Compound & Space group & Method & Bulk modulus [GPa] & experiment \\
\hline
Co-Pd-Ni compound Co$_6$PdNi & P3m1, trigonal & SevenNet-0 (machine-learned potential) & 200 & - \\
Ti5Pd & Cmmm & DFT-PBEsol & 133 & - \\
α-BiI & - & r²SCAN+rVV10 & 16 & - \\
half-Heusler LiInSn & F$\bar{4}$3m, cubic & DFT (r2SCAN) & 40 & - \\
Sr-Zn-Al compound SrZn$_2$Al$_2$ & P4/mmm, tetragonal & DFT (r2SCAN) & 62 & - \\
Hf-V-Al compound HfV$_2$Al$_4$ & I4/mmm, tetragonal & DFT (r2SCAN) & 126 & - \\
Nb2MnGa3 & R-3m & DFT (r2SCAN) & 155 & - \\
Ta-Zr-In-Ga compound TaZrInGa & P4mm, tetragonal & PET-OMAD-S (machine-learned potential) & 126 & - \\
Ba2ZnGe & R3m & DFT-PBEsol & 21 & - \\
4H-SnSe$_2$ & - & r²SCAN+rVV10 & 32 & - \\
PtSiS & Pbca & r²SCAN+rVV10 & 152 & - \\
scandium manganese germanide (ScMnGe$_2$) & Pbam, orthorhombic & DFT (r2SCAN) & 85 & - \\
bismuth hafnium niobium oxide (BiHfNbO$_6$) & P4$_2$nm, tetragonal & DFT (r2SCAN) & 187 & - \\
Mg2Zn2InNS4 & Pca21 & DFT (r2SCAN) & 78 & - \\
KBaFeRu$_3$As$_4$ & Pmm2, orthorhombic & DFT (r2SCAN) & 55 & - \\
diamond cubic Si & Fd-3m & r²SCANh & 99 & bulk modulus 98 GPa (isothermal) \\
iron nickel antimonide (FeNi$_6$Sb) & P4/mmm, tetragonal & DFT (r2SCAN) & 193 & - \\
Al2Si6C7O & Pmc21 & DFT (r2SCAN) & 211 & - \\
Ag7SbSe6 & R3 & DFT (r2SCAN) & 54 & - \\
scandium nitride (Sc$_2$N) & R$\bar{3}$m, rhombohedral & hybrid DFT (HSE06) & 109 & - \\
Ti2PS10 & P21212 & r²SCAN+rVV10 & 17 & - \\
LuCoC & P4/nmm & DFT (r2SCAN) & 129 & - \\
Sc$_2$TeS & R3m, rhombohedral & PET-OMat-S (machine-learned potential) & 80 & - \\
Sr-Ni-Al compound Sr$_3$Ni$_2$Al$_7$ & R$\bar{3}$m, rhombohedral & DFT (r2SCAN) & 64 & - \\
copper titanium telluride (Cu$_2$TiTe$_3$) & Imm2, orthorhombic & SevenNet-0 (machine-learned potential) & 42 & - \\
Sc2Mg3Co2 & Cmmm & DFT (r2SCAN) & 57 & - \\
Ta-Nb-Co-Al compound TaNbCo$_4$Al$_6$ & I4/mmm, tetragonal & MACE-MPA-0 (machine-learned potential) & 188 & - \\
Mg-Rh-Ir compound Mg$_8$Rh$_2$Ir & C2/m, monoclinic & DFT (r2SCAN) & 78 & - \\
strontium calcium aluminum silicide (SrCa$_3$Al$_3$Si$_5$) & Pmm2, orthorhombic & DFT (r2SCAN) & 62 & - \\
monoclinic GaPS2Se2 & #5 & DFT (LDA) & 29 & - \\
Yb-Pt compound Yb$_5$Pt$_2$ & C2/c, monoclinic & DFT (r2SCAN) & 50 & - \\
calcium scandium antimonide (CaScSb$_2$) & R$\bar{3}$m, rhombohedral & r²SCAN+rVV10 & 52 & - \\